DFT results

formula; symmetry; functional; result
tetragonal AuSn5P4; I4/mmm, no. 139; GGA-PBEsol; "cell volume 426.0 Å³; number of formula units Z 2"
rhombohedral Ba3Hf2TaNbO12; R3m, no. 160; HSE; cell volume (hexagonal axes, 57 atoms) 815.1 Å³